[r2SCAN+rVV10 with HSE06 band edges] F-43m CdS(111)B on F-43m AlAs(111)A, fit 3 (remark: not checked against measurements): valence band offset of CdS with respect to AlAs = -0.81 eV, conduction band offset of CdS with respect to AlAs = -0.68 eV
[r2SCANh] orthorhombic lithium aluminum titanium oxide LiAlTiO4 (space group Imma): formation energy = -3.13 eV per atom
[r²SCAN] monoclinic Ti-Nb-Fe compound Ti3NbFe (space group C2/m): maximum local spin magnetic moment μ_spin within a sphere = 1.71 Bohr magnetons
[r2SCAN with HSE06 band edges] LiZn(CO3)(OH) (space group Pmn21), Al on Zn's site (remark: further charges may be stable): PL band width W(300 K) for hole capture by the 0 state = 1.24 eV